DFT results

Formula	Symmetry	Method	Pugh's ratio B/G	v_l [km s⁻¹]	v_t [km s⁻¹]	Debye velocity [km s⁻¹]	Θ_D [K]	Minimum lattice thermal conductivity [W m-1 K-1]
trigonal Cs2Sn(NH2)6	P-3, trigonal	r2SCAN+rVV10	1.70	3.01	1.73	1.92	258	0.74